Simulation summary

cubic perovskite SrHfO3, (100) surface, SrO-terminated, with HfO2 beneath, from the bulk band edges
functional: hybrid DFT (HSE06)
surface electron affinity: 0.03 eV

LiSrBi (Pnma), (101) surface, ending in Li over Bi, from the bulk band edges
functional: r2SCAN+rVV10
surface electron affinity: 2.71 eV

K1 O12 P1 S2 Sb2 (P-1), (010) surface, terminated by half a layer of O, with half a layer of O and OS beneath, from the bulk band edges
functional: DFT (r2SCAN)
surface electron affinity: 3.08 eV

Ba2 Si1 (Pnma), (001) surface, Ba-terminated, with Si beneath, from the bulk band edges
functional: DFT (r2SCAN)
surface electron affinity: 1.72 eV